DFT results

At the DFT-HSE06 level, Hf3Si3N8 [C2] shows an avg. NN distance at the Hf site (4 neighbors) of 2.072 Å.